* Ac1 K1 Se3 Sn1 in P2₁/m, no. 11: r2SCAN+rVV10 average Bader charge of K 0.83 e, average Bader charge of Ac 1.99 e, average Bader charge of Sn 0.71 e, average Bader charge of Se -1.17 e
* Ce1 Se1 Te1 in Immm, no. 71: r2SCAN+rVV10 average Bader charge of Ce 1.76 e, average Bader charge of Te -0.64 e, average Bader charge of Se -1.13 e
* Al3 Au4 Ge1 La2 in P-4m2, no. 115: r2SCAN meta-GGA average Bader charge of La 1.60 e, average Bader charge of Au -2.00 e, average Bader charge of Al 1.59 e, average Bader charge of Ge 0.01 e
* Mg1 O6 Ru1 Ta1 in P4₂nm, no. 102: r2SCAN meta-GGA average Bader charge of Mg 1.77 e, average Bader charge of Ru 2.21 e, average Bader charge of Ta 3.03 e, average Bader charge of O -1.17 e
* Ag3 Cs1 S2 in C2/m, no. 12: r2SCAN meta-GGA average Bader charge of Cs 0.80 e, average Bader charge of Ag 0.31 e, average Bader charge of S -0.87 e
* Ir3 Si1 in I4/mcm, no. 140: r2SCAN meta-GGA average Bader charge of Ir -0.54 e, average Bader charge of Si 1.61 e
* N4 Ta2 Y1 in Cmcm, no. 63: r2SCAN meta-GGA average Bader charge of Y 2.03 e, average Bader charge of Ta 2.47 e, average Bader charge of N -1.74 e
* Mn1 Sc2 Zn3 in P6₃/mmc, no. 194: r2SCAN meta-GGA average Bader charge of Sc 1.43 e, average Bader charge of Mn -0.37 e, average Bader charge of Zn -0.83 e
* Ag1 Cl6 Cs2 Lu1 in Fm-3m, no. 225: r2SCAN+rVV10 average Bader charge of Cs 0.88 e, average Bader charge of Ag 0.65 e, average Bader charge of Lu 2.11 e, average Bader charge of Cl -0.76 e
* F1 I1 S1 Tl4 in P2₁/m, no. 11: r2SCAN+rVV10 average Bader charge of Tl 0.60 e, average Bader charge of S -1.01 e, average Bader charge of I -0.60 e, average Bader charge of F -0.79 e
* Ag4 Au4 In3 in Immm, no. 71: r2SCAN meta-GGA average Bader charge of Ag 0.04 e, average Bader charge of Au -0.58 e, average Bader charge of In 0.71 e
* Ca2Ag2Al3 in C2/m: r2SCAN meta-GGA average Bader charge of Ca 1.34 e, average Bader charge of Ag -1.61 e, average Bader charge of Al 0.18 e
* β-MnTe₂O₅: r2SCAN+U average Bader charge of Mn 1.60 e, average Bader charge of Te 2.37 e, average Bader charge of O -1.27 e
* Ag1 Ca6 In2 in P4₂/mnm, no. 136: r2SCAN meta-GGA average Bader charge of Ca 1.22 e, average Bader charge of Ag -1.52 e, average Bader charge of In -2.91 e
* CsHIBr in Pm: r2SCAN+rVV10 average Bader charge of Cs 0.85 e, average Bader charge of H 0.20 e, average Bader charge of I -0.57 e, average Bader charge of Br -0.48 e
* Ag1 Br6 K2 Pb1 in P2₁/c, no. 14: r2SCAN+rVV10 average Bader charge of K 0.86 e, average Bader charge of Ag 0.62 e, average Bader charge of Pb 1.22 e, average Bader charge of Br -0.59 e
* La1 Mn1 O6 Po1 in C2/c, no. 15: r2SCAN+U average Bader charge of La 2.30 e, average Bader charge of Mn 1.85 e, average Bader charge of Po 2.99 e, average Bader charge of O -1.19 e
* Nb1 Ti1 Zr6 in I4/mmm, no. 139: r2SCAN meta-GGA average Bader charge of Zr 0.19 e, average Bader charge of Ti 0.19 e, average Bader charge of Nb -1.31 e
* Au1 Ga3 Nb2 in P6₃/mmc, no. 194: r2SCAN meta-GGA average Bader charge of Nb 0.74 e, average Bader charge of Au -1.30 e, average Bader charge of Ga -0.06 e
* Cu4 Sc3 Zr1 in P4/mmm, no. 123: r2SCAN meta-GGA average Bader charge of Sc 1.49 e, average Bader charge of Zr 1.25 e, average Bader charge of Cu -1.43 e
* Co1 Ga4 Th1 in Cmcm, no. 63: r2SCAN meta-GGA average Bader charge of Th 1.62 e, average Bader charge of Co -0.71 e, average Bader charge of Ga -0.23 e
* Cl8 Na1 Pb2 Sc1 in P2/m, no. 10: r2SCAN+rVV10 average Bader charge of Na 0.89 e, average Bader charge of Pb 1.35 e, average Bader charge of Sc 2.03 e, average Bader charge of Cl -0.70 e
* Ba6PdAg3 in P21/c: r2SCAN meta-GGA average Bader charge of Ba 1.02 e, average Bader charge of Pd -1.68 e, average Bader charge of Ag -1.47 e
* P1 Sb3 Te4 Y8 in R-3m, no. 166: r2SCAN+rVV10 average Bader charge of Y 1.71 e, average Bader charge of Sb -1.88 e, average Bader charge of P -2.14 e, average Bader charge of Te -1.47 e